Calculated properties

Compound  Space group  Case  Functional  Electronic heat capacity coefficient γ [mJ/(mol K²)]
intermetallic Mg$_{3}$HfNi$_{4}$  No. 123  (110) facet, 4.3 Å slab  PBEsol+DMFT  14.544
TiAl3-type VPd$_{3}$  -  -  PBEsol+DMFT  15.668
molybdenum tin selenide MoSn$_{3}$Se$_{8}$  No. 156  -  PBEsol+DMFT  8.46
strontium cobalt gold carbide Sr$_{2}$CoAuC  No. 123  -  PBEsol+DMFT  45.170
CaNiSi2  Cmcm  (001) surface, 7.8 Å film  PBEsol+DMFT  5.692
O6Rb2RuSc  Fm-3m  -  PBEsol+DMFT  15.55
molybdenum oxide Mo$_{2}$O$_{3}$  No. 167  (10-11) facet, 9.7 Å slab  PBEsol+DMFT  8.430
Ba2TiS2Te2  I4/mmm  on the lattice of Ba2ZrS2Te2  PBEsol+DMFT  2.632